First-principles data

crystal  space group  case  method  result
AuBa4Ni  Pmc21  wavelength: 633, thickness: 10  PBEsol  CIELAB b* 0.00; chroma in the L*a*b* color space 1; planar-surface αs 42 %; daylight transmittance at a film thickness of 10 nm 37 %; width of the photon-energy interval showing hyperbolic behaviour 0.00 eV; difference in reflectivity between polarization directions at a wavelength of 633 nm 14 points
HSeZr  R-3m  wavelength: 1064, thickness: 10  r2SCAN  CIELAB b* -8; chroma in the L*a*b* color space 8; planar-surface αs 62 %; daylight transmittance at a film thickness of 10 nm 42 %; width of the photon-energy interval showing hyperbolic behaviour 0.00 eV; difference in reflectivity between polarization directions at a wavelength of 1064 nm 5 points
MgIr4  I4/m  wavelength: 633, thickness: 10  PBEsol  CIELAB b* -1; chroma in the L*a*b* color space 1; planar-surface αs 31 %; daylight transmittance at a film thickness of 10 nm 8 %; width of the photon-energy interval showing hyperbolic behaviour 0.00 eV; difference in reflectivity between polarization directions at a wavelength of 633 nm 3 points
CdH2La2  I4/mmm  wavelength: 633, thickness: 10  r2SCAN  CIELAB b* 16; chroma in the L*a*b* color space 17; planar-surface αs 51 %; luminous transmittance T_lum at a film thickness of 10 nm 32 %; width of the photon-energy interval showing hyperbolic behaviour 0.00 eV
C8MoNb8  P-31m  wavelength: 633, thickness: 10  PBEsol  CIELAB b* 7; chroma in the L*a*b* color space 8; planar-surface αs 37 %; daylight transmittance at a film thickness of 10 nm 25 %; width of the photon-energy interval showing hyperbolic behaviour 0.00 eV; difference in reflectivity between polarization directions at a wavelength of 633 nm 1 points
o-MAX AlC2Mo2Ti  -  wavelength: 633, thickness: 10  PBEsol  CIELAB b* -1; chroma in the L*a*b* color space 2; planar-surface αs 48 %; daylight transmittance at a film thickness of 10 nm 26 %; width of the photon-energy interval showing hyperbolic behaviour 0.00 eV; difference in reflectivity between polarization directions at a wavelength of 633 nm 1 points
AgI2Y2  P-3m1  wavelength: 1550, thickness: 10  PBE  CIELAB b* 14; chroma in the L*a*b* color space 14; planar-surface αs 69 %; daylight transmittance at a film thickness of 10 nm 62 %; width of the photon-energy interval showing hyperbolic behaviour 0.15 eV; difference in reflectivity between polarization directions at a wavelength of 1550 nm 30 points
As2Cu4K  R-3m  wavelength: 633, thickness: 10  r2SCAN+rVV10  CIELAB b* -5; chroma in the L*a*b* color space 6; planar-surface αs 55 %; daylight transmittance at a film thickness of 10 nm 37 %; width of the photon-energy interval showing hyperbolic behaviour 1.01 eV; difference in reflectivity between polarization directions at a wavelength of 633 nm 3 points
LiMg7P2Sr2  P4/nmm  wavelength: 532, thickness: 10  PBEsol  CIELAB b* 13; chroma in the L*a*b* color space 13; planar-surface αs 27 %; daylight transmittance at a film thickness of 10 nm 44 %; width of the photon-energy interval showing hyperbolic behaviour 0.02 eV; difference in reflectivity between polarization directions at a wavelength of 532 nm 7 points
H4Li4Rh  I4/m  wavelength: 633, thickness: 10  PBEsol  CIELAB b* 11; chroma in the L*a*b* color space 11; planar-surface αs 52 %; daylight transmittance at a film thickness of 10 nm 85 %; width of the photon-energy interval showing hyperbolic behaviour 0.53 eV; difference in reflectivity between polarization directions at a wavelength of 633 nm 60 points
Ag2AlTi2  I4/mmm  wavelength: 300, thickness: 10  PBEsol  CIELAB b* 4; chroma in the L*a*b* color space 5; planar-surface αs 37 %; daylight transmittance at a film thickness of 10 nm 16 %; width of the photon-energy interval showing hyperbolic behaviour 0.00 eV; difference in reflectivity between polarization directions at a wavelength of 300 nm 3 points
B2 CaTl  -  wavelength: 555, thickness: 10  PBEsol  CIELAB b* -4; chroma in the L*a*b* color space 11; planar-surface αs 28 %; daylight transmittance at a film thickness of 10 nm 41 %; width of the photon-energy interval showing hyperbolic behaviour 0.00 eV; difference in reflectivity between polarization directions at a wavelength of 555 nm 0 points
SrAu  Pm-3m  wavelength: 633, thickness: 10  PBEsol  CIELAB b* 6; chroma in the L*a*b* color space 16; planar-surface αs 40 %; daylight transmittance at a film thickness of 10 nm 61 %; width of the photon-energy interval showing hyperbolic behaviour 0.00 eV; difference in reflectivity between polarization directions at a wavelength of 633 nm 0 points
CaMg5Pd2  Amm2  wavelength: 532, thickness: 10  PBEsol  CIELAB b* 13; chroma in the L*a*b* color space 13; planar-surface αs 20 %; daylight transmittance at a film thickness of 10 nm 45 %; width of the photon-energy interval showing hyperbolic behaviour 0.00 eV; difference in reflectivity between polarization directions at a wavelength of 532 nm 3 points
CsMo3S3  P63/m  wavelength: 633, thickness: 10  r2SCAN+rVV10  CIELAB b* -10; chroma in the L*a*b* color space 10; planar-surface αs 66 %; daylight transmittance at a film thickness of 10 nm 49 %; width of the photon-energy interval showing hyperbolic behaviour 0.48 eV; difference in reflectivity between polarization directions at a wavelength of 633 nm 8 points
BiHgLi6  R-3m  wavelength: 555, thickness: 10  PBEsol  CIELAB b* -7; chroma in the L*a*b* color space 15; planar-surface αs 45 %; daylight transmittance at a film thickness of 10 nm 37 %; width of the photon-energy interval showing hyperbolic behaviour 0.00 eV; difference in reflectivity between polarization directions at a wavelength of 555 nm 10 points
Cu2Pd  I4/mmm  wavelength: 850, thickness: 10  PBEsol  CIELAB b* 4; chroma in the L*a*b* color space 4; planar-surface αs 32 %; daylight transmittance at a film thickness of 10 nm 28 %; width of the photon-energy interval showing hyperbolic behaviour 0.00 eV; difference in reflectivity between polarization directions at a wavelength of 850 nm 2 points
Li3Au2Ga3  P-4m2  wavelength: 633, thickness: 10  PBEsol  CIELAB b* -2; chroma in the L*a*b* color space 3; planar-surface αs 27 %; daylight transmittance at a film thickness of 10 nm 20 %; width of the photon-energy interval showing hyperbolic behaviour 0.00 eV; difference in reflectivity between polarization directions at a wavelength of 633 nm 8 points
Ba3Ge3H2  C2/m  wavelength: 633, thickness: 10  r2SCAN+rVV10  CIELAB b* -1; chroma in the L*a*b* color space 2; planar-surface αs 66 %; luminous transmittance T_lum at a film thickness of 10 nm 45 %; width of the photon-energy interval showing hyperbolic behaviour 0.57 eV
H4KPd  P4/mmm  wavelength: 633, thickness: 10  r2SCAN+rVV10  CIELAB b* 4; chroma in the L*a*b* color space 10; planar-surface αs 45 %; luminous transmittance T_lum at a film thickness of 10 nm 68 %; width of the photon-energy interval showing hyperbolic behaviour 1.58 eV
Mo5Nb  Cmmm  wavelength: 633, thickness: 10  r2SCAN  CIELAB b* 3; chroma in the L*a*b* color space 3; planar-surface αs 33 %; daylight transmittance at a film thickness of 10 nm 14 %; width of the photon-energy interval showing hyperbolic behaviour 0.00 eV; difference in reflectivity between polarization directions at a wavelength of 633 nm 1 points
Ba2Pt4SSb2  P-3m1  wavelength: 633, thickness: 10  PBEsol  CIELAB b* 12; chroma in the L*a*b* color space 12; planar-surface αs 50 %; daylight transmittance at a film thickness of 10 nm 43 %; width of the photon-energy interval showing hyperbolic behaviour 0.23 eV; difference in reflectivity between polarization directions at a wavelength of 633 nm 11 points
LuRh3  Pm-3m  wavelength: 633, thickness: 10  PBEsol  CIELAB b* 6; chroma in the L*a*b* color space 6; planar-surface αs 27 %; daylight transmittance at a film thickness of 10 nm 22 %; width of the photon-energy interval showing hyperbolic behaviour 0.00 eV; difference in reflectivity between polarization directions at a wavelength of 633 nm 0 points
Lu2NiPd  P4/mmm  wavelength: 633, thickness: 10  r2SCAN  CIELAB b* 12; chroma in the L*a*b* color space 14; planar-surface αs 37 %; daylight transmittance at a film thickness of 10 nm 48 %; width of the photon-energy interval showing hyperbolic behaviour 0.00 eV; difference in reflectivity between polarization directions at a wavelength of 633 nm 1 points
BaInSn4  P6/mmm  wavelength: 800, thickness: 10  PBEsol  CIELAB b* 1; chroma in the L*a*b* color space 1; planar-surface αs 26 %; daylight transmittance at a film thickness of 10 nm 17 %; width of the photon-energy interval showing hyperbolic behaviour 0.00 eV; difference in reflectivity between polarization directions at a wavelength of 800 nm 30 points
HfPdRh2  P4/mmm  wavelength: 633, thickness: 10  PBEsol  CIELAB b* -11; chroma in the L*a*b* color space 11; planar-surface αs 42 %; daylight transmittance at a film thickness of 10 nm 23 %; width of the photon-energy interval showing hyperbolic behaviour 0.00 eV; difference in reflectivity between polarization directions at a wavelength of 633 nm 0 points